Simulation summary

Formula & Symmetry & Functional & Result \\
\hline
BNaP$_4$SiW & R3m & r2SCAN & conventional cell volume (hexagonal axes, 24 atoms) 394.3 Å³; volume per atom 16.43 Å³ \\
BeHgS$_2$ & I-42d & r2SCAN & conventional cell volume 307.4 Å³; number of atoms in the cell 16; volume per atom 19.21 Å³ \\
Cd$_3$Se$_2$Te$_2$Zn & Amm2 & Stillinger-Weber (force field) & conventional cell volume 469.0 Å³; number of formula units Z 2; volume per atom 29.31 Å³ \\
BrI$_6$Nb$_3$Se & P3m1 & r²SCAN+rVV10 & conventional cell volume (Z = 1) 336.7 Å³ \\